Computed values

Zr$_{19}$TiSnSb$_{12}$N$_{3}$ in P1 by DFT-r2SCAN -> modulus of rigidity 54 GPa, Young's modulus 140 GPa
Hf2ZnGa3 in Cmmm by DFT-r2SCAN -> modulus of rigidity 75.4 GPa, Young's modulus 186 GPa, Poisson's ratio σ 0.23, density 10.3 g/cc, modulus of hydrostatic compression 116 GPa, universal elastic anisotropy (A$_{U}$) 0.16
Sr$_{2}$Ag$_{2}$Al$_{3}$ in C2/m by DFT-r2SCAN -> modulus of rigidity 29.6 GPa, Young's modulus 74.9 GPa, Poisson's ratio σ 0.27, density 4.65 g/cc, modulus of hydrostatic compression 52.1 GPa, universal elastic anisotropy (A$_{U}$) 0.76
copper disulfide (CuS$_{2}$) in C2/m by r2SCAN+rVV10 -> modulus of rigidity 31 GPa, Young's modulus 84 GPa
BaSrCa$_{2}$ in Cmcm by DFT-r2SCAN -> modulus of rigidity 8.0 GPa, Young's modulus 19.9 GPa, Poisson's ratio σ 0.25, density 2.44 g/cc, modulus of hydrostatic compression 13.1 GPa, universal elastic anisotropy (A$_{U}$) 0.47
TaS5 in P21/m by DFT-r2SCAN -> modulus of rigidity 14 GPa, Young's modulus 36 GPa
MgCdTe$_{2}$ in Pm by r2SCAN+rVV10 -> modulus of rigidity 9.8 GPa, Young's modulus 25.8 GPa, Poisson's ratio σ 0.32, density 4.76 g/cc, modulus of hydrostatic compression 22.7 GPa, universal elastic anisotropy (A$_{U}$) 0.88
Ba3WO6 in C2/m by DFT-r2SCAN -> modulus of rigidity 24.8 GPa, Young's modulus 68.8 GPa, Poisson's ratio σ 0.39, density 6.78 g/cc, modulus of hydrostatic compression 99.7 GPa, universal elastic anisotropy (A$_{U}$) 6.8
(NO)(BF4) in Pnma by r2SCAN+rVV10 -> modulus of rigidity 11 GPa, Young's modulus 30 GPa
YAg3Te3 in R-3 by r2SCAN+rVV10 -> modulus of rigidity 17.8 GPa, Young's modulus 47.0 GPa, Poisson's ratio σ 0.32, density 6.97 g/cc, modulus of hydrostatic compression 42.8 GPa, universal elastic anisotropy (A$_{U}$) 0.25
SrMg2Ag2In in P-3m1 by DFT-r2SCAN -> modulus of rigidity 20.0 GPa, Young's modulus 51.7 GPa, Poisson's ratio σ 0.29, density 5.35 g/cc, modulus of hydrostatic compression 38.5 GPa, universal elastic anisotropy (A$_{U}$) 0.82
La2ZnPdO6 in R-3 by DFT-r2SCAN -> modulus of rigidity 57.5 GPa, Young's modulus 155 GPa, Poisson's ratio σ 0.34, density 7.33 g/cc, modulus of hydrostatic compression 164 GPa, universal elastic anisotropy (A$_{U}$) 0.29
Na$_{3}$Zn$_{2}$Al$_{3}$S$_{8}$ in P$\bar{4}$ by DFT-r2SCAN -> modulus of rigidity 17 GPa, Young's modulus 45 GPa
Co$_{7}$TaO$_{12}$ in P1 by r2SCAN+U -> modulus of rigidity 78 GPa, Young's modulus 207 GPa
BaPb in Cmcm by DFT-r2SCAN -> modulus of rigidity 15 GPa, Young's modulus 39 GPa
La3PdSi2 in Pnma by DFT-r2SCAN -> modulus of rigidity 28.9 GPa, Young's modulus 74.1 GPa, Poisson's ratio σ 0.28, density 5.94 g/cc, modulus of hydrostatic compression 54.8 GPa, universal elastic anisotropy (A$_{U}$) 0.58
Ti$_{2}$CuIn in P4/mmm by r2SCAN+rVV10 -> modulus of rigidity 66 GPa, Young's modulus 166 GPa
Ti$_{2}$RuSi$_{2}$ in P4/mbm by DFT-r2SCAN -> modulus of rigidity 108 GPa, Young's modulus 271 GPa, Poisson's ratio σ 0.26, density 5.79 g/cc, modulus of hydrostatic compression 182 GPa, universal elastic anisotropy (A$_{U}$) 0.28
MnFeGa in Pnma by DFT-r2SCAN -> modulus of rigidity 70 GPa, Young's modulus 178 GPa
CsHoS$_{2}$ in P6$_{3}$/mmc by r2SCAN+rVV10 -> modulus of rigidity 29.3 GPa, Young's modulus 73.2 GPa, Poisson's ratio σ 0.25, density 5.34 g/cc, modulus of hydrostatic compression 48.8 GPa, universal elastic anisotropy (A$_{U}$) 0.04
Sc$_{3}$SbTe$_{2}$ in Immm by r2SCAN+rVV10 -> modulus of rigidity 38 GPa, Young's modulus 96 GPa
SmCoGa$_{4}$ in Cmcm by DFT-r2SCAN -> modulus of rigidity 55.1 GPa, Young's modulus 139 GPa, Poisson's ratio σ 0.26, density 7.89 g/cc, modulus of hydrostatic compression 96.1 GPa, universal elastic anisotropy (A$_{U}$) 0.17
CuSiAsS in R3m by r2SCAN+rVV10 -> modulus of rigidity 45 GPa, Young's modulus 116 GPa
Hf$_{2}$ZrNi$_{4}$As$_{4}$ in Pm by DFT-r2SCAN -> modulus of rigidity 69.6 GPa, Young's modulus 181 GPa, Poisson's ratio σ 0.30, density 9.33 g/cc, modulus of hydrostatic compression 147 GPa, universal elastic anisotropy (A$_{U}$) 0.09